Na₄Ag₃Cl₈ (C2/m) by r²SCAN -> NN Ag–Cl separation 2.57 angstrom, NN Na–Cl separation 2.68 angstrom
ammonium fluoride-I by r2SCAN+rVV10 -> NN N–H separation 1.04 angstrom, NN H–F separation 1.65 angstrom
Ba2PO3N (Pnma) by r²SCAN -> NN P–N separation 1.58 angstrom, NN P–O separation 1.58 angstrom, NN Ba–O separation 2.71 angstrom
La₅InTe₈ (I4̄) by r2SCAN+rVV10 -> NN La–Te separation 3.23 angstrom, NN In–Te separation 3.33 angstrom
BaTaSbS6 (P312) by r2SCAN+rVV10 -> NN Ta–S separation 2.44 angstrom, NN Sb–S separation 2.51 angstrom, NN Ba–S separation 3.16 angstrom
FePt6Sn (P4/mmm) by r²SCAN -> NN Fe–Pt separation 2.74 angstrom, nearest-neighbour spacing d(Pt–Pt) 2.74 angstrom, NN Pt–Sn separation 2.79 angstrom
K₂TaTe₃O₁₂ (R3̄m) by r²SCAN -> NN Te–O separation 1.93 angstrom, NN Ta–O separation 1.98 angstrom, NN K–O separation 3.13 angstrom
CsAg₂CeBr₆ (R3) by r2SCAN+U -> NN Ag–Br separation 2.87 angstrom, NN Ce–Br separation 2.92 angstrom, NN Cs–Br separation 3.52 angstrom